First-principles data

Al3Sc6InGa2N12 [P-1]; r2SCAN; mean distance from Ga to its 6 nearest neighbours: 2.154 Å